Calculated properties

| formula | symmetry | method | total moment μ_tot [μB per formula unit] |
|---|---|---|---|
| ScMn2 | Cmcm | DFT (r2SCAN) | 0.1 |